| Formula | Space group | Theory | Result | measured |
|---|---|---|---|---|
| zinc-blende CdTe | F-43m | PBEsol | Voigt–Reuss–Hill shear modulus 13.89 GPa; Young's modulus (Voigt–Reuss–Hill average) 37.48 GPa; single-crystal elastic constant C11 52.60 GPa; single-crystal elastic constant C12 35.92 GPa; single-crystal elastic constant C44 19.55 GPa; ν<sub>VRH</sub> 0.349 | shear modulus = 14 GPa (polycrystal, 298 K), Young's modulus = 38.4 GPa, C11 = 53.8 GPa (293 K), C12 = 37.4 GPa (zinc blende, 298 K), C44 = 20.4 GPa (cubic), Poisson's ratio = 0.4 |
| PtNa<sub>2</sub>K<sub>2</sub>H<sub>6</sub> | R-3m | r2SCAN | frequency of the highest optical mode at q = 0 neglecting LO–TO splitting 2063 cm^-1; wavenumber of the softest optical phonon 80 cm^-1; frequency of H vibrating in phase with its periodic images 1263 cm^-1 | - |